Simulation summary

r²SCAN+rVV10 with HSE06 band edges gives V_{Sb} in hexagonal antiperovskite Ba3SbN in #194 (in the growth that favours it most) (remark: further charges may be stable) a formation energy E_f of the defect with charge +3 for a Fermi level at the top of the valence band of -0.45 eV, a formation energy E_f of the defect with charge +2 for a Fermi level at the top of the valence band of -1.19 eV, a formation energy E_f of the defect with charge +1 for a Fermi level at the top of the valence band of -0.66 eV and a formation energy E_f of the defect with charge 0 for a Fermi level at the top of the valence band of 0.77 eV.